With r2SCAN shifted to the HSE06 gap, we obtain for Cs3LaF7 (Cm, no. 8) a refractive index for 589 nm light polarised parallel to the b-axis of 1.04, a refractive index at 589 nm for light polarized at 18° to a of 1.45 and a n(589 nm) at 18° from c of 1.65.
Calculations on Mg2TaPd9 (P4/mmm) with r²SCAN yield a real permittivity ε′ at 633 nm of -1.5 and an imaginary part of the dielectric constant at a wavelength of 633 nm of 39.
Calculations on Ra3Fe2O8 (R-3m) with HSE yield a largest absolute integrated magnetization in any Fe atomic sphere of 2.34 μ_B and a largest absolute integrated magnetization in any O atomic sphere of 0.20 μ_B.
Calculations on V4Fe5Zn (P4/mmm, no. 123) with r²SCAN yield a volumetric mass density of 7.25 g cm⁻³.
Calculations on NaPr2OsO6 (P2_1/c, no. 14) with r²SCAN (remark: 4f levels left out) yield a hull distance of 0.0 meV atom⁻¹, a volumetric mass density of 7.42 g cm⁻³, a total magnetic moment without the 4f contribution of 0.00 μB per formula unit and a spin-orbit-corrected formation energy per atom of -2.573 eV per atom.
With r²SCAN, we obtain for the (001) surface of CaCd2O3 (Cmcm, no. 63) a surface energy of 0.64 J/m2.
Calculations on SrMn2O6 (P-31m, no. 162) with r2SCAN+U yield a cell volume per atom of 12.6 Å³ per atom.
Calculations on the Va_{O} defect in BaMgO2 (P4/nmm, no. 129) (on the 2a site, fractional coordinates 0.75, 0.25, 0) with DD-RSH-CAM (remark: further charges may be stable) yield a (2+/+) CTL above the VBM of 3.99 eV, a (2+/+) CTL below the CBM of 1.68 eV, a (+/0) CTL above the VBM of 4.62 eV and a donor ionization energy (+/0) of 1.05 eV.
With r²SCAN, we obtain for Cs2ZrGe3O9 (P6_3/m, no. 176) an effective hole mass parallel to the ab plane of 11 m0 and a c-axis hole mass m_h,c of 2.6 m0.
With HSE, we obtain for Ge2Si (Fm-3m, no. 225) (remark: doubtful: it relaxed to a cell whose proportions differ from the given one's by over 8%) a formation energy of 0.53 eV per atom.
Calculations on MgZnSe2 (R3m, no. 160) with HSE yield a theoretical bandgap of 2.74 eV.
Calculations on NiCoSe4 (P21/c) with r²SCAN yield a formation energy of -0.32 eV per atom.